Simulation summary

Within DFT (PBEsol), a neutral O vacancy in Ba2AuO2Cl [R-3m] (42-atom cell, from the pure elements) is found to have a formation enthalpy of 3.7 eV.
CuSi$_{2}$P$_{3}$ [Imm2, orthorhombic] was studied in r2SCAN meta-GGA, where its number of 3d electrons per copper atom in filled states equals 9.7, its normalized first moment of the occupied Cu 3d projected density of states about E$_{F}$ equals -3.54 eV, its number of 3p electrons per silicon atom in filled states equals 2.4, its number of 3p electrons per phosphorus atom in filled states equals 3.8 and its normalized first moment of the occupied P 3p projected density of states about E$_{F}$ equals -4.82 eV.
Within r2SCAN meta-GGA, SnGaInAg [Pmm2, orthorhombic] is found to have a number of 4s electrons per gallium atom in filled states of 1.3, a normalized first moment of the occupied Ga 4s projected density of states about E$_{F}$ of -5.93 eV, a number of 4p electrons per gallium atom in filled states of 2.1, a normalized first moment of the occupied Ga 4p projected density of states about E$_{F}$ of -3.66 eV, a number of 5s electrons per tin atom in filled states of 1.5 and a normalized first moment of the occupied Sn 5s projected density of states about E$_{F}$ of -6.88 eV.
CuAu-ordered Ga2AsP [P-4m2] was studied in r2SCAN meta-GGA, where its static k value equals 12.
Within PBEsol+DMFT at 600 K with a fixed double counting, Fe$_{6}$MoTa$_{2}$ [R-3m, rhombohedral] (double counting: fixed, bands: pbesol, kelvin: 600) is found to have a DMFT magnetic-ion character of the band-edge states (lesser of the two edge values, 0 if there is no gap or a broad band defines it) of 0.00 %.
La$_{5}$SrN$_{6}$ [C2/m, monoclinic] was studied in r2SCAN meta-GGA, where its spectral reflectance R(λ) at 450 nm equals 21 %, its spectral reflectance R(λ) at 550 nm equals 21 %, its spectral reflectance R(λ) at 633 nm equals 21 % and its spectral reflectance R(λ) at 650 nm equals 21 %.
Within r2SCAN meta-GGA, GaNb$_{4}$C$_{2}$Sb [P-6m2, hexagonal] is found to have a ρλ figure of merit along the worst transport axis of 34.4 ×10⁻¹⁶ Ω m².
Within PET-OMat-S (machine-learned potential), Nb3VP4 [P3m1] (remark: doubtful: it relaxed to a cell whose proportions differ from the given one's by over 8%) is found to have a bulk modulus B of 156 GPa.
Within r2SCAN meta-GGA, Pt$_{2}$Pd$_{3}$Co$_{3}$ [Cmmm, orthorhombic] is found to have a density of states at the Fermi level of 0.58 per eV per atom.
PtRbCs$_{2}$O$_{2}$ [Pnnm, orthorhombic] was studied in HSE06 hybrid DFT, where its calculated direct gap E$_{g}$^dir equals 1.68 eV.
Within r2SCAN+rVV10, SnO (stannous oxide) [Pmn2$_{1}$, orthorhombic] ([100], [010] shear strain component = +2.25%) (remark: without LO-TO splitting) is found to have a highest optical phonon frequency at Γ of 527 cm^-1.
Within r2SCAN meta-GGA, RbKTl2O2 [Cm] is found to have a calculated direct gap E$_{g}$^dir of 2.03 eV and a calculated energy gap including spin-orbit interaction of 1.54 eV.
Within r2SCAN+U, NiSO$_{4}$ (nickel sulphate) [Cmcm, orthorhombic] is found to have a ∂E$_{g}$/∂p of 28.8 meV/GPa, a calculated band gap volume deformation potential of -2.52 eV, a calculated direct-gap volume deformation potential a$_{V}$ of -2.30 eV, a slope of ln(magnetic moment) vs. ln(volume) of 0.00 and an inverse volume compressibility of 87.6 GPa.
Within r2SCAN meta-GGA, Sc2SnP [R-3m] (remark: metallic, and in good metals electrons carry most of the heat) is found to have a κ$_{e}$ at 300 K (Wiedemann–Franz, PBEsol) of 23 W/m-K, a ratio of bulk modulus to shear modulus of 1.86, a v$_{l}$ of 5.49 km/s, a shear wave velocity of 3.07 km/s, a mean sound speed of 3.42 km/s, a Debye temperature θ$_{D}$ of 365 K and a lower limit of lattice thermal conductivity of 0.83 W/m-K.
Within HSE06 hybrid DFT, a GdNO$_{5}$H$_{2}$(001) slab [P2$_{1}$, monoclinic] (top layer O (out of NO$_{2}$), then NO (out of NO$_{2}$) and O, from the bulk band edges) is found to have a surface ionization potential of 9.9 eV.
Within HSE06+D3(BJ), C$_{4}$H$_{12}$Sn [Pnma, orthorhombic] is found to have a calculated minimum vertical band gap of 6.225 eV.
Within r2SCAN meta-GGA, Li13P4N10Cl3 [Fm-3m] is found to have an average atomic basin volume of lithium from Bader analysis of 3.3 Å^3, an average atomic basin volume of phosphorus from Bader analysis of 3.5 Å^3, an average atomic basin volume of nitrogen from Bader analysis of 17.8 Å^3 and an average atomic basin volume of chlorine from Bader analysis of 32.3 Å^3.
V$_{4}$Cu$_{3}$AgO$_{12}$ [Im-3, cubic] was studied in r2SCAN meta-GGA, where its heat of formation equals -1.9 eV/atom.
Within r2SCAN+rVV10, the (100) surface of TlCuSe [P4/nmm] (ending in TlCuSe over TlCuSe) is found to have a displacement of surface thallium atoms away from the middle of the slab of 0.33 angstrom, a displacement of surface copper atoms away from the middle of the slab of -0.67 angstrom and a displacement of surface selenium atoms away from the middle of the slab of 0.14 angstrom.
a CuNi$_{3}$(10-11) slab [P-6m2, hexagonal] (top layer Ni, then Cu and, on the other side, top layer Ni, then Ni and Cu) was studied in r2SCAN meta-GGA, where its averaged surface energy E$_{surf}$ equals 2.12 J m⁻² and its tensile surface stress averaged over both faces and all in-plane directions equals 1.8 N/m.
ZrCe$_{2}$Sr$_{3}$As$_{6}$ [C2/m, monoclinic] was studied in r2SCAN+rVV10, where its average partial charge on strontium by Bader partitioning equals 1.41 e, its average partial charge on cerium by Bader partitioning equals 1.66 e, its average partial charge on zirconium by Bader partitioning equals 1.85 e and its average partial charge on arsenic by Bader partitioning equals -1.57 e.
Within PET-MAD-S 1.6+D3(BJ) (machine-learned potential), ZnSnTe$_{2}$ [P3m1, trigonal] is found to have a polycrystalline shear modulus in the Voigt-Reuss-Hill approximation of 13.57 GPa, a Young's modulus (Voigt–Reuss–Hill average) of 34.43 GPa, an elastic stiffness coefficient c$_{11}$ of 62.74 GPa, an elastic stiffness coefficient c$_{12}$ of 22.91 GPa, an elastic stiffness coefficient c$_{13}$ of 10.07 GPa and an elastic stiffness coefficient c$_{33}$ of 30.42 GPa.
Within r2SCAN meta-GGA, the (001) face of LiCN (lithium cyanide) [Cmcm, orthorhombic] is found to have a specific surface energy of 0.5 J m⁻².
Pb$_{2}$Sn$_{2}$S$_{2}$TeSe [Pm, monoclinic] was studied in DFT-LDA, where its lowest zone-center optical phonon frequency (negative if imaginary) equals 28.63 cm^-1.
Within r2SCAN meta-GGA, Al$_{2}$Pd$_{8}$Zr [Immm, orthorhombic] is found to have a spectral reflectance R(λ) at 450 nm of 57 %, a spectral reflectance R(λ) at 550 nm of 51 %, a spectral reflectance R(λ) at 633 nm of 56 % and a spectral reflectance R(λ) at 650 nm of 56 %.
BeZnSe$_{2}$ [I-42d, tetragonal] was studied in r2SCAN meta-GGA, where its Δa/a (%) per 1% ΔV/V equals 0.32 and its Δc/c$_{0}$ in percent at a ΔV/V$_{0}$ of 1% equals 0.35.
PbCd4Te5 [Imm2] was studied in r2SCAN+rVV10, where its average atomic basin volume of lead from Bader analysis equals 35.3 Å^3, its average atomic basin volume of cadmium from Bader analysis equals 24.8 Å^3 and its average atomic basin volume of tellurium from Bader analysis equals 46.6 Å^3.
TiCu$_{3}$LiTe$_{4}$ [P-43m, cubic] was studied in DFT (PBEsol), where its electron effective mass equals 1.46 m0.
CdPb$_{5}$SeTe$_{5}$ [P3m1, trigonal] was studied in TPSSh, where its calculated minimum vertical band gap equals 1.256 eV.
A neutral Au vacancy in LaAu2 [P6/mmm] (Au-rich) was studied in r2SCAN meta-GGA, where its formation enthalpy equals 1.4 eV.
Be$_{2}$ZnTe$_{3}$ [Cmc2$_{1}$, orthorhombic] was studied in r2SCAN+rVV10, where its crystal density equals 5.34 g/cm³, its energy relative to the most stable decomposition products equals 10 meV per atom and its energy of cohesion equals 3.30 eV/atom.
Within r2SCAN meta-GGA, RhNiSrAs$_{2}$ [I-4m2, tetragonal] is found to have a perceptual lightness L* of 70, a CIE a* of 4, a CIE 1976 b* coordinate of 5 and a colour coordinate C* (CIELAB) of 7.